Simulation summary

Task: estimate the r²SCAN result for AgAu$_5$Zn (P4/mmm).
Answer: formation energy relative to the convex hull 33 meV per atom, crystal binding energy relative to isolated atoms 3.15 eV atom⁻¹, DOS(E$_F$) 0.29 per eV per atom, unrenormalized Sommerfeld coefficient γ$_0$ 4.83 mJ/(mol K²), density ρ 15.42 g/cm^3 and energy of formation including the spin-orbit interaction -0.080 eV atom⁻¹

Task: estimate the r²SCAN result for Cu3TeS4 (Pmn21).
Answer: formation energy relative to the convex hull 75 meV per atom, crystal binding energy relative to isolated atoms 3.37 eV atom⁻¹, DOS(E$_F$) 0.69 per eV per atom, unrenormalized Sommerfeld coefficient γ$_0$ 12.96 mJ/(mol K²), density ρ 4.68 g/cm^3 and energy of formation including the spin-orbit interaction -0.142 eV atom⁻¹